Simulation summary

| Compound | Symmetry | Functional | Computed band-gap energy [eV] |
|---|---|---|---|
| CaY2HfSe6 | C2/m | DFT (r2SCAN) | 1.2 |
| CsInSnI4 | I4mm | hybrid DFT (HSE06) | 1.2 |